Calculated properties

compound & symmetry & theory & energy above hull [meV/atom] & cohesive energy [eV/atom] & states at Fermi level [per eV per atom] & unenhanced Sommerfeld coefficient [mJ/(mol K²)] & density [g/cm³] & formation energy with spin-orbit coupling [eV/atom] \\
\hline
triclinic Hf$_{13}$S$_{24}$ & P$\bar{1}$, triclinic & DFT (r2SCAN) & 13 & 5.93 & 0.30 & 25.9 & 6.22 & -1.778 \\